- CrVO₃ [R3c], start: r²SCAN: G0W0 from r2SCAN QP gap Eg from r2SCAN-based G0W0 1.48 eV, minimum direct quasiparticle gap within a single spin channel (G_0W_0, r²SCAN starting point) 1.50 eV, spin splitting of the conduction band edge (r2SCAN+G0W0) 0.00 eV, spin splitting ΔE_VBM (G₀W₀/r²SCAN) 0.00 eV
- MgMnF₅ [P1̄], start: r²SCAN: G0W0 from r2SCAN QP gap Eg from r2SCAN-based G0W0 4.87 eV, minimum direct quasiparticle gap within a single spin channel (G_0W_0, r²SCAN starting point) 5.05 eV, spin splitting of the conduction band edge (r2SCAN+G0W0) 0.63 eV, spin splitting ΔE_VBM (G₀W₀/r²SCAN) 0.04 eV
- NiMnF₆ [R3̄], start: r²SCAN: G0W0 from r2SCAN QP gap Eg from r2SCAN-based G0W0 3.82 eV, minimum direct quasiparticle gap within a single spin channel (G_0W_0, r²SCAN starting point) 4.26 eV, spin splitting of the conduction band edge (r2SCAN+G0W0) 0.41 eV, spin splitting ΔE_VBM (G₀W₀/r²SCAN) 0.82 eV